Pt4Pd4Ga (I4/mmm) by HSE → volume per atom 14.8 Å3/atom
Hf2MoCo (P4/mmm, #123) by r²SCAN → volume per atom 16.9 Å3/atom